Calculated properties

Heusler Fe2MnSi; r2SCAN; unit cell volume: 172.3 Å³; number of formula units Z: 4
Ta3 V1 W2 in P4/mmm; r2SCAN; unit cell volume (Z = 1): 98.80 Å³
Ca1 Cu1 Si2 in Cmcm; PET-OMat-S (machine-learned potential); unit cell volume (16 atoms): 296.2 Å³
Ti2N in P-3m1; GFN1-xTB (tight binding); unit cell volume (3 atoms): 36.30 Å³
Pt1 S4 Sn1 in C2/m; r2SCAN+D3(BJ); unit cell volume: 253.3 Å³; number of formula units Z: 2
Pd1 S6 V2 in C2/m; rev-vdW-DF2; unit cell volume: 306.2 Å³; number of atoms in the cell: 18
Ba2AgPd3Zn4 in C222; PBEsol; unit cell volume (20 atoms): 413.6 Å³
ordered Ba3Si0.5Ge0.5O5 in I-42m; rigid-ion Morse (force field); unit cell volume: 623.6 Å³; number of atoms in the cell: 36
cubic perovskite CaNbO3 in Pm-3m; PBEsol; unit cell volume (5 atoms): 62.85 Å³
Al5 P3 Se3 in Pmm2; LDA; unit cell volume (Z = 1): 239.8 Å³; volume per atom: 21.80 Å³
keatite (SiO2); non-SCC DFTB (tight binding); unit cell volume: 482.9 Å³; number of formula units Z: 12; volume per atom: 13.41 Å³
alpha-MoB2 in P6/mmm; PBEsol; unit cell volume: 25.92 Å³; number of formula units Z: 1; volume per atom: 8.640 Å³
NbW2Co4 in I4mm; r2SCAN; unit cell volume (14 atoms): 188.2 Å³
ordered TiP0.5Sb0.5 in P63/mmc; HSE12s; unit cell volume (8 atoms): 140.4 Å³
half-Heusler HfNiSi; r2SCAN; unit cell volume (Z = 4): 190.9 Å³
Ba3 O9 Ru1 Ti1 Zr1 in Amm2; MACE-MPA-0 (machine-learned potential); unit cell volume: 421.1 Å³; number of formula units Z: 2